* Ca3AuIn2 (P4/mmm): r2SCAN (remark: metallic, and in good metals electrons carry most of the heat) Pugh's ratio B/G 1.98, longitudinal acoustic velocity 3.56 km s⁻¹, shear-wave speed cs 1.96 km s⁻¹, Debye-averaged speed of sound 2.18 km s⁻¹, Debye temperature 217 K, minimum lattice contribution to the thermal conductivity 0.47 W/(m K)